Computed values

DyAsSe in Pnma; r²SCAN; vibrational free energy (50 K): 25 meV/atom; vibrational free energy (100 K): 20 meV/atom; vibrational free energy (200 K): -2 meV/atom; vibrational free energy (298 K): -35 meV/atom; vibrational free energy (600 K): -182 meV/atom; vibrational free energy (1000 K): -436 meV/atom
Hg$_{5}$ZnSeSTe$_{4}$ in P3m1, superlattice period 1 + 1; vdW-DF3-opt2; energy of formation: -0.14 eV per atom
LuGa3Al8P12 in P1; B3LYP; energy of formation: -0.86 eV per atom
CuMnSbS$_{4}$ in Imma, T = 600 K; r²SCAN; frequency below which heat is carried (50%): 40 cm-1; frequency below which heat is carried (90%): 93 cm-1
YIrSn in Pnma; r²SCAN (remark: metallic, and in good metals electrons carry most of the heat); bulk over shear modulus: 3.52; longitudinal sound speed: 4.12 km/s; transverse sound speed: 1.87 km/s; mean sound speed: 2.11 km/s; Debye temperature: 227 K; minimum lattice thermal conductivity: 0.57 W/(m K)
Ni$_{3}$O$_{4}$ in Cmmm; r2SCAN+U; nearest neighbours (Ni–O): 1.86 Å
La3ScO6 in R-3; GW (G0W0@r2SCAN); quasiparticle weight at valence top: 0.76; quasiparticle weight at conduction bottom: 0.82
BaWO$_{3}$(SeO$_{3}$) in P2$_{1}$/c; r²SCAN; elastic constant (C46): -3.9 GPa